rock-salt indium mononitride
functional: HSE06 + SOC
relaxation-time-normalized electrical conductivity of the undoped crystal at 600 K: 0.0019 ×10¹⁸ per Ω m s
relaxation-time-normalized electrical conductivity of the undoped crystal at 900 K: 0.069 ×10¹⁸ per Ω m s

rhombohedral BiSbTe3 in R3m
functional: HSE06 + SOC
relaxation-time-normalized electrical conductivity of the undoped crystal at room temperature: 0.48 ×10¹⁸ per Ω m s
relaxation-time-normalized electrical conductivity of the undoped crystal at 600 K: 2.8 ×10¹⁸ per Ω m s
relaxation-time-normalized electrical conductivity of the undoped crystal at 900 K: 6.4 ×10¹⁸ per Ω m s

HoBi2O4Cl in P4/mmm
functional: r2SCAN + SOC
relaxation-time-normalized electrical conductivity of the undoped crystal at 900 K: 0.00017 ×10¹⁸ per Ω m s

stannite SnHgCu2S4
functional: HSE06 + SOC
relaxation-time-normalized electrical conductivity of the undoped crystal parallel to the a axis at 600 K: 0.0042 ×10¹⁸ per Ω m s
relaxation-time-normalized electrical conductivity of the undoped crystal parallel to the a axis at 900 K: 0.080 ×10¹⁸ per Ω m s
undoped electrical conductivity over relaxation time along the c axis at 600 K: 0.0048 ×10¹⁸ per Ω m s
undoped electrical conductivity over relaxation time along the c axis at 900 K: 0.089 ×10¹⁸ per Ω m s